Computed values

La3Cr2CmV2O12 (space group Pmm2) | r²SCAN+U | unit cell volume (20 atoms) 236.2 Å³ | volume per atom 11.81 Å³
Pb3Bi2S6 (space group R-3m) | r²SCAN+rVV10 | unit cell volume (hexagonal axes, Z = 3) 863.9 Å³ | volume per atom 26.18 Å³
K2HgSnSe4 (space group I-42m) | PET-MAD-S 1.6+D3(BJ) (machine-learned potential) | unit cell volume (16 atoms) 446.8 Å³
thallium indium disulfide (space group R3m) | SCAN | unit cell volume (hexagonal axes, Z = 3) 288.4 Å³ | volume per atom 24.03 Å³